Calculations on 2H-VS2 in P63/mmc with rev-vdW-DF2 (remark: other calculations of this phase find no net moment) yield a net moment of 0.76 μB/formula unit.